Computed values

formula & symmetry & functional & remark & result \\
\hline
orthorhombic LiAgO2 & Imm2 & DFT (r2SCAN) & - & net magnetic moment 0.00 μB/formula unit \\
Li2Ag2Zn & R-3m & r²SCAN+rVV10 & - & net moment per formula unit 0.00 μB \\
tetragonal GaZr2O4(AsO4) & I-4 & DFT (r2SCAN) & - & magnetic moment 0.00 μB per formula unit \\
MgBH & R-3m & DFT (r2SCAN) & - & total magnetic moment per formula unit 0.00 μB \\
Li3PdF6 & R-3 & DFT (r2SCAN) & - & net moment per formula unit 1.0 μB \\
trigonal BaRhTeO6 & P312 & optPBE-vdW & other calculations of this phase find no net moment & magnetic moment per formula unit 1.00 μB \\
tetragonal CuBe2AlTe4 & I-4 & r²SCAN+rVV10 & - & total magnetic moment per formula unit 0.00 μB \\
trigonal Bi2WTe5 & P3 & r²SCAN+rVV10 & the magnetic order is undecided & total magnetic moment per formula unit 0.03 μB \\